Simulation summary

formula & space group & functional & distance to the convex hull [meV/atom] & cohesive energy [eV/atom] & density of states at the Fermi level [per eV per atom] & unrenormalized Sommerfeld coefficient γ$_0$ [mJ/(mol K²)] & density ρ [g cm⁻³] \\
\hline
monoclinic GaPd$_2$Mg$_8$ & Cm & DFT (r2SCAN) & 23 & 2.58 & 0.28 & 7.2 & 3.74 \\